{"formula": "rock salt NiO", "case": "temperature: 300", "xc": "HSE", "Γ_4ph/Γ_total of heat-carrying modes (300 K, BTE, HSE06) [%]": 10.0, "thermal-conductivity-weighted median phonon mean free path at 300 K from HSE06 BTE calculations [nm]": 165.3}